formula & symmetry & system & functional & remark & result \\
\hline
Zn$_2$HgMgS$_4$ & #160 & +2.4% biaxial strain in the (0001) plane, other dimensions held & HSE06 hybrid DFT & - & calculated energy gap 1.86 eV \\
Sn$_2$RhBa$_2$ & #12 & - & r2SCAN meta-GGA & - & number of electrons in occupied 5p states per Ba atom 6.0; E$_F$-referenced center of mass of the occupied Ba 5p partial DOS -13.89 eV; number of electrons in occupied 4d states per Rh atom 8.6; E$_F$-referenced center of mass of the occupied Rh 4d partial DOS -1.97 eV; number of electrons in occupied 5s states per Sn atom 1.6; E$_F$-referenced center of mass of the occupied Sn 5s partial DOS -7.10 eV \\
Co$_2$Mg$_3$Nd$_4$ & #10 & - & r2SCAN meta-GGA & - & elastic constant C$_{11}$ 56.0 GPa; elastic constant C$_{12}$ 36.0 GPa; elastic constant C$_{13}$ 32.3 GPa; elastic constant C$_{22}$ 63.1 GPa; elastic constant C$_{23}$ 31.5 GPa; elastic constant C$_{33}$ 51.1 GPa \\
monoclinic HfO$_2$ & #14 & S$_\text{O}$–V$_\text{Hf}$ center & r2SCAN meta-GGA & S_O–v_Hf can rearrange into a lower defect; v_Hf(-4) may not be converged & association energy for S$_\text{O}^{0}$ + V$_\text{Hf}^{4-}$ → (S$_\text{O}$–V$_\text{Hf}$)$^{4-}$ (energy released on pairing) 1.98 eV \\
V$_{0.75}$Ti$_{0.25}$Au$_4$ & #87 & randomly mixed alloy & r2SCAN meta-GGA & - & enthalpy of mixing 1.3 meV atom⁻¹; interaction parameter Ω 0.034 eV per shared site; crystal density 16.38 g/cm^3; departure of the cell volume from Vegard's law (positive if larger) -0.1 % \\
AuHf$_6$Sb$_2$ & #189 & - & r2SCAN meta-GGA & - & intensity reflection coefficient at 450 nm 48 %; intensity reflection coefficient at 550 nm 52 %; intensity reflection coefficient at 633 nm 56 %; intensity reflection coefficient at 650 nm 57 % \\
Tm2Cu2In & P4/mbm & - & r2SCAN meta-GGA & - & resistivity temperature coefficient α at 300 K 0.35 % per K; resistivity ρ at T = 77 K 7.8 micro-ohm cm; 8 nm wire resistivity at 300 K along the best of three axes 29 micro-ohm cm; current-weighted electron mean free path at 300 K 3.8 nm; Drude lifetime τ$_D$ at T = 300 K 7.4 fs; electronic thermal conductivity κ$_e$ at 300 K estimated using the Wiedemann-Franz law 19 W m⁻¹ K⁻¹ \\
Sn$_4$MnTe$_5$ & #79 & - & r2SCAN+U+rVV10 & - & peak electromechanical coupling k² of the shear thickness mode 0.0 %; largest thin-film piezoelectric coefficient e$_{31}$,f 0.00 C/m2; maximum harvesting FOM (e$_{31}$,f)²/(ε_0ε_r) 0 GPa \\
GaGeO$_3$ & #162 & point defect Sb$_\text{Ge}$ & the study of a defect (r2SCAN, along one configuration coordinate) & - & full width at half height of the defect luminescence band at 300 K 0.74 eV; Huang-Rhys factor of the defect 22.3 \\
Cu$_7$Ni$_5$ & #65 & - & r2SCAN meta-GGA & doubtful & heat of formation 0.04 eV atom⁻¹ \\
AgMg$_2$CaSi & #107 & on the lattice of BaMg2AgSi & r2SCAN meta-GGA & - & mean density of states in a window of roughly ±0.2 eV centred on E$_F$ 0.413 states/eV per atom \\
InAg$_6$Ba$_2$ & #164 & - & r2SCAN meta-GGA & - & B$_0$ 50 GPa \\
AgAu$_3$ & #25 & - & SevenNet-l3i5 (machine-learned potential) & - & cell volume per atom 18.1 Å³/atom \\
Ti$_{32}$PtBa$_7$O$_{72}$ & #25 & - & a learned potential, on a structure that the potential relaxed and DFT didn't & - & mean atomic volume of the structure optimised with a machine-learned potential and not with DFT 12.25 Å³/atom; E$_f$ (MLIP energy and geometry, not DFT-relaxed) -3.268 eV atom⁻¹; MLIP energy above competing phases (MLIP-relaxed structure, no DFT relaxation) 21 meV atom⁻¹ \\
C6H8MnO4S2 & P21212 & - & r2SCAN+rVV10 & - & average QTAIM atomic volume of Mn 10.6 Å3; average QTAIM atomic volume of H 5.6 Å3; average QTAIM atomic volume of C 7.5 Å3; average QTAIM atomic volume of O 15.4 Å3; average QTAIM atomic volume of S 22.9 Å3 \\
Ni$_2$FeMn$_3$ & #123 & - & r2SCAN meta-GGA & - & lowest zone-center optical phonon frequency (negative if imaginary) 143.0 cm⁻¹ \\
Gd3MgO & Pm-3m & - & r2SCAN meta-GGA & - & magnetic moment 0.00 μB per atom \\
Al$_2$Ag$_2$Sr & #139 & (100)-oriented surface, 6.5 Å film & rev-vdW-DF2 & - & electron work function 3.58 eV \\
indium-gallium-zinc-oxygen glass (14.3 at.% In, 14.3 at.% Ga, 14.3 at.% Zn and 57.1 at.% O) & - & point defect Al$_\text{i}$, mean over sites & HSE06 hybrid DFT & this method failed its lab check; a learned potential made the glass; only 1 of 6 sites gave a value & (3+/2+) triple donor level above the valence band 2.67 eV; (3+/2+) triple donor level below the conduction band 0.10 eV; (2+/+) double donor level above the valence band 2.06 eV; (2+/+) double donor level below the conduction band 0.71 eV \\
CuAgF$_6$ & #148 & - & r2SCAN and HSE06 & - & strongest IR peak position 514 cm⁻¹; highest infrared intensity among the vibrational modes 1879 km/mol; total integrated IR intensity 3511 km/mol; highest polar LO phonon frequency 611 cm⁻¹ \\
CaNiPN & P4/nmm & - & r2SCAN meta-GGA & - & intensity reflection coefficient at 450 nm 26 %; intensity reflection coefficient at 550 nm 23 %; intensity reflection coefficient at 633 nm 15 %; intensity reflection coefficient at 650 nm 14 % \\
CrOF & #59 & - & r2SCAN+U+rVV10 shifted to the HSE06 gap & - & static index of refraction (electronic only) 1.93; electronic part of the relative permittivity (ε$_{el}$) 3.71; 589 nm refractive index 1.97; optical anisotropy Δn in the long-wavelength limit 0.229; Δn(589 nm) 0.272; Abbe number (ν$_d$) 28 \\
FeCsI$_4$ & #14 & - & r2SCAN+U+rVV10 & - & Weiss temperature -105 K \\
Np$_2$K$_5$F$_{12}$ & #2 & - & r2SCAN+U & - & plasma frequency 0.24 eV; rms Fermi velocity ⟨v_F²⟩^(1/2) 0.28 ×10⁵ m/s; bulk resistivity × electron mean free path 265 ×10⁻¹⁶ Ω m²; smallest principal plasma frequency 0.02 eV; maximum plasma frequency 0.41 eV; product of bulk resistivity and mean free path (ρ$_{0λ}$) along the optimal axis 90.3 ×10⁻¹⁶ Ω m² \\